Simulation summary

compound & symmetry & functional & r²SCAN energy gap with spin-orbit interaction [eV] \\
\hline
orthorhombic CsCuMgS2 & Cmme, no. 67 & r²SCAN with spin–orbit coupling & 2.35 \\
triclinic C14H10N4O6S & P-1, no. 2 & r²SCAN with spin–orbit coupling & 1.73 \\